Calculated properties

crystal & theory & conduction band offset Ec(second layer) − Ec(first layer) [eV] & valence band offset Ev(first layer) − Ev(second layer) [eV] & calculated bandgap of the first layer [eV] & calculated bandgap of the second layer [eV] \\
\hline
Zn0.75Cd0.25S0.75Te0.25/Zn0.5625Mg0.4375S0.25Se0.75 heterojunction (substrate: GaAs(001)) & HSE06 + spin-orbit coupling & 0.336 & 0.635 & 1.965 & 2.936 \\